First-principles data

| Formula | Symmetry | Functional | Spin contribution to the total magnetic moment with SOC [μB per formula unit] |
|---|---|---|---|
| cubic Ba1 Cs2 Np1 O6 | No. 225 | r²SCAN | 0.58 |
| trigonal Ba3 Mg1 O9 Sn2 | No. 164 | r²SCAN | 2.00 |
| La4Sn2Bi | I-42d | r²SCAN | 0.70 |
| orthorhombic Te2 Y7 | No. 62 | r2SCAN+rVV10 | 0.39 |
| orthorhombic Au2 Ba7 Mg2 | No. 65 | r²SCAN | 0.16 |
| cubic Al1 Nb4 Se4 Te4 | No. 216 | r2SCAN+rVV10 | 1.00 |
| orthorhombic Bi2 La5 Sb2 | No. 64 | r2SCAN+rVV10 | 1.69 |
| orthorhombic Ba4 Mg1 O8 Sb1 | No. 65 | r²SCAN | 1.00 |